Calculated properties

Eu3Cu2Se4 (P3)
functional: r²SCAN
remark: the magnetic order is undecided
net magnetic moment μ: 2.29 Bohr magnetons per atom

Cu2NiFe (#119), on the lattice of FePtCu2
functional: PBEsol
net magnetic moment μ: 0.90 Bohr magnetons per atom

RuICl2 (#63)
functional: r²SCAN+rVV10
net magnetic moment μ: 0.07 Bohr magnetons per atom

HgNpO8Te2 (#12)
functional: r²SCAN+rVV10
net magnetic moment μ: 0.00 Bohr magnetons per atom